formula & symmetry & theory & result \\
\hline
TcFeCo$_{2}$ & Cmcm, orthorhombic & DFT (PBEsol) & volume of the unit cell 173.8 Å³; number of atoms in the cell 16; volume per atom 10.86 Å³ \\
Cs$_{2}$CdGe$_{3}$S$_{8}$ & P2$_{1}$2$_{1}$2$_{1}$, orthorhombic & HSE06 hybrid DFT & volume of the unit cell 1771 Å³; number of atoms in the cell 56; volume per atom 31.62 Å³ \\
Heusler Mn2VAl & Fm-3m & optB86b-vdW & volume of the unit cell (16 atoms) 192.3 Å³ \\
GaSbSe$_{2}$Te & R3m, rhombohedral & PET-OMat-S+D3(BJ) (machine-learned potential) & volume of the unit cell (hexagonal axes) 378.2 Å³; number of atoms in the cell 15 \\
rock-salt lanthanum monosulfide & - & r2SCAN meta-GGA & volume of the unit cell (8 atoms) 204.2 Å³ \\
ZnTe & P6422 & HSEsol & volume of the unit cell 151.1 Å³; number of atoms in the cell 6 \\
Tl$_{2}$HSBr & P2$_{1}$/m, monoclinic & DFT (PBEsol) & volume of the unit cell 253.0 Å³; number of formula units Z 2 \\
YHfTaO$_{6}$ & P-31c, trigonal & PBE0 & volume of the unit cell (18 atoms) 235.5 Å³ \\
In5P2As2Sb & Imm2 & PET-OMAD-S (machine-learned potential) & volume of the unit cell 563.4 Å³; number of atoms in the cell 20 \\
IrSb & P63mc & DFT (PBEsol) & volume of the unit cell (Z = 2) 97.33 Å³ \\
α-cristobalite silica & P4$_{1}$2$_{1}$2, tetragonal & DFT-LDA & volume of the unit cell (Z = 4) 163.9 Å³ \\
KBrF & I4/mmm, tetragonal & optB88-vdW & volume of the unit cell 284.0 Å³; number of atoms in the cell 12; volume per atom 23.67 Å³ \\